Computed values

VRbCsF6 in #63
functional: PBE+U
unit cell volume: 672.5 Å³
number of formula units Z: 4